Simulation summary

Ni6AgS8 (space group R-3, No. 148) by r2SCAN => elastic constant (C15) 2.3 GPa
C2H5NaO6P2Zn (space group P2_1/c, No. 14) by r²SCAN+rVV10 => elastic constant (C46) 2.7 GPa
SrAgSb (space group P63/mmc) by r²SCAN+rVV10 => elastic constant (C11) 122 GPa, elastic constant (C12) 43.6 GPa, elastic constant (C13) 23.3 GPa, elastic constant (C33) 58.4 GPa, elastic constant (C44) 27.9 GPa
Mg4CaGe3 (space group P4/mmm, No. 123) by r2SCAN => elastic constant (C11) 117 GPa, elastic constant (C12) 15.8 GPa, elastic constant (C13) 28.0 GPa, elastic constant (C33) 118 GPa, elastic constant (C44) 29.4 GPa, elastic constant (C66) 29.6 GPa
Nb2IrZn (space group Pmmm) by r2SCAN => elastic constant (C44) 133 GPa, elastic constant (C55) 30.5 GPa, elastic constant (C66) 149 GPa
Au4Ag (space group I4/m, No. 87) by r2SCAN => elastic constant (C11) 169 GPa, elastic constant (C12) 127 GPa, elastic constant (C13) 133 GPa, elastic constant (C33) 162 GPa, elastic constant (C44) 33.5 GPa, elastic constant (C66) 26.7 GPa
Al7Cu5Hf (space group Imm2, No. 44) by r2SCAN => elastic constant (C44) 86.8 GPa, elastic constant (C55) 74.7 GPa, elastic constant (C66) 75.3 GPa
TaRhAu (space group Imm2) by r2SCAN => elastic constant (C11) 251 GPa, elastic constant (C12) 252 GPa, elastic constant (C13) 140 GPa, elastic constant (C22) 316 GPa, elastic constant (C23) 177 GPa, elastic constant (C33) 341 GPa
ZnTi2C (space group R-3m, No. 166) by r2SCAN => elastic constant (C11) 293 GPa, elastic constant (C12) 83.6 GPa, elastic constant (C13) 59.3 GPa, elastic constant (C33) 216 GPa, elastic constant (C44) 39.2 GPa, elastic constant (C14) 56.1 GPa
VO5P (space group C2/m, No. 12) by r²SCAN+rVV10 (remark: elastically unstable) => elastic constant (C11) 75.9 GPa, elastic constant (C12) 34.6 GPa, elastic constant (C13) 59.3 GPa, elastic constant (C22) 303 GPa, elastic constant (C23) 72.2 GPa, elastic constant (C33) 281 GPa
LaNi2Zn9 (space group I41/amd) by r2SCAN => elastic constant (C11) 160 GPa, elastic constant (C12) 95.2 GPa, elastic constant (C13) 58.4 GPa, elastic constant (C33) 187 GPa, elastic constant (C44) 43.3 GPa, elastic constant (C66) 45.7 GPa
ReCe2C2 (space group Pnma, No. 62) by r2SCAN => elastic constant (C44) 53.0 GPa, elastic constant (C55) 69.4 GPa, elastic constant (C66) 48.0 GPa
Ta2NiZn2O8 (space group C2/c, No. 15) by r²SCAN+U => elastic constant (C44) 77.0 GPa, elastic constant (C55) 52.3 GPa, elastic constant (C66) 33.5 GPa, elastic constant (C15) -2.1 GPa, elastic constant (C25) 1.8 GPa, elastic constant (C35) -1.0 GPa
AlSrLiF6 (space group P2_1/c, No. 14) by r2SCAN => elastic constant (C11) 106 GPa, elastic constant (C12) 43.3 GPa, elastic constant (C13) 58.3 GPa, elastic constant (C22) 46.8 GPa, elastic constant (C23) 23.7 GPa, elastic constant (C33) 83.2 GPa
ZnGaAlTe2Se2 (space group P1) by r²SCAN+rVV10 => elastic constant (C11) 59.2 GPa, elastic constant (C12) 28.9 GPa, elastic constant (C13) 33.4 GPa, elastic constant (C22) 60.9 GPa, elastic constant (C23) 32.3 GPa, elastic constant (C33) 65.5 GPa
Cu2Pd3Hf2 (space group C2/m, No. 12) by r2SCAN => elastic constant (C11) 273 GPa, elastic constant (C12) 130 GPa, elastic constant (C13) 116 GPa, elastic constant (C22) 223 GPa, elastic constant (C23) 164 GPa, elastic constant (C33) 209 GPa
InNbTa4 (space group C2/m, No. 12) by r2SCAN => elastic constant (C44) 94.6 GPa, elastic constant (C55) 65.5 GPa, elastic constant (C66) 96.8 GPa, elastic constant (C15) -8.6 GPa, elastic constant (C25) -0.1 GPa, elastic constant (C35) 5.4 GPa
Ga3AuLa (space group I4mm, No. 107) by r2SCAN => elastic constant (C11) 131 GPa, elastic constant (C12) 56.0 GPa, elastic constant (C13) 74.3 GPa, elastic constant (C33) 135 GPa, elastic constant (C44) 48.6 GPa, elastic constant (C66) 44.9 GPa
Al6PtY2Si4 (space group R-3m, No. 166) by r2SCAN => elastic constant (C11) 172 GPa, elastic constant (C12) 62.7 GPa, elastic constant (C13) 50.6 GPa, elastic constant (C33) 159 GPa, elastic constant (C44) 56.0 GPa, elastic constant (C14) 12.3 GPa
SrRu2GeAs (space group I4mm) by r2SCAN => elastic constant (C11) 202 GPa, elastic constant (C12) 76.5 GPa, elastic constant (C13) 52.3 GPa, elastic constant (C33) 97.6 GPa, elastic constant (C44) 57.2 GPa, elastic constant (C66) 89.9 GPa
NiPt4Al (space group Cmmm) by r2SCAN => elastic constant (C44) 102 GPa, elastic constant (C55) 146 GPa, elastic constant (C66) 94.2 GPa
SrTe2 (space group Pnma) by r²SCAN+rVV10 => elastic constant (C11) 65.5 GPa, elastic constant (C12) 33.3 GPa, elastic constant (C13) 23.3 GPa, elastic constant (C22) 73.1 GPa, elastic constant (C23) 22.0 GPa, elastic constant (C33) 67.0 GPa
C2H6ClCuN7 (space group P2_1/c, No. 14) by r²SCAN+rVV10 => elastic constant (C46) -0.9 GPa
CuNi3Sr2Si2 (space group P3m1, No. 156) by r2SCAN => elastic constant (C11) 198 GPa, elastic constant (C12) 71.4 GPa, elastic constant (C13) 26.4 GPa, elastic constant (C33) 131 GPa, elastic constant (C44) 18.3 GPa, elastic constant (C14) 0.0 GPa
SnNi2U2 (space group P4/mbm, No. 127) by r2SCAN => elastic constant (C11) 147 GPa, elastic constant (C12) 81.1 GPa, elastic constant (C13) 94.5 GPa, elastic constant (C33) 153 GPa, elastic constant (C44) 46.4 GPa, elastic constant (C66) 53.6 GPa
Zn9Mn3(PO4)8 (space group P-1) by r²SCAN+U => elastic constant (C11) 171 GPa, elastic constant (C12) 70.8 GPa, elastic constant (C13) 69.8 GPa, elastic constant (C22) 128 GPa, elastic constant (C23) 37.7 GPa, elastic constant (C33) 120 GPa
BiCsGeS4 (space group P2_1/c, No. 14) by r²SCAN+rVV10 => elastic constant (C11) 54.3 GPa, elastic constant (C12) 6.4 GPa, elastic constant (C13) 9.2 GPa, elastic constant (C22) 47.8 GPa, elastic constant (C23) 7.1 GPa, elastic constant (C33) 42.0 GPa
Al2Au3Ti4 (space group C2/m, No. 12) by r2SCAN => elastic constant (C46) -0.4 GPa
Al3AcCaO7 (space group P2_1, No. 4) by r2SCAN => elastic constant (C44) 74.9 GPa, elastic constant (C55) 46.4 GPa, elastic constant (C66) 42.9 GPa, elastic constant (C15) -1.0 GPa, elastic constant (C25) 5.4 GPa, elastic constant (C35) -4.7 GPa
FeMnLa3S7 (space group P6_3, No. 173) by r²SCAN and HSE06 => elastic constant (C11) 109 GPa, elastic constant (C12) 38.6 GPa, elastic constant (C13) 47.0 GPa, elastic constant (C33) 69.8 GPa, elastic constant (C44) 32.9 GPa
EuCl3O12 (space group P6_3/m, No. 176) by r2SCAN => elastic constant (C11) 35.5 GPa, elastic constant (C12) 14.5 GPa, elastic constant (C13) 26.3 GPa, elastic constant (C33) 76.7 GPa, elastic constant (C44) 25.2 GPa
Mn4Co5Ga (space group P4/mmm) by r2SCAN => elastic constant (C11) 294 GPa, elastic constant (C12) 140 GPa, elastic constant (C13) 139 GPa, elastic constant (C33) 294 GPa, elastic constant (C44) 139 GPa, elastic constant (C66) 147 GPa